| crystal | symmetry | theory | result |
|---|---|---|---|
| NaSeO2F | P2_1/m | DFT (PBEsol) | unit cell volume 149.6 Å³; number of formula units Z 2 |
| Tl2PaU2S6 | C2/m | r2SCAN+rVV10 | unit cell volume (22 atoms) 637.3 Å³; volume per atom 28.97 Å³ |
| Fe3Ni2 | R-3m | PET-OMat-S (machine-learned potential) | unit cell volume (hexagonal axes, 15 atoms) 171.7 Å³ |
| quartz (SiO2) | P3_221 | MACE-MPA-0 (machine-learned potential) | unit cell volume (9 atoms) 120.4 Å³; volume per atom 13.37 Å³ |